CNSeI (P2$_1$) by r2SCAN+D4 → unit cell volume 216.6 Å³, number of atoms in the cell 8, volume per atom 27.08 Å³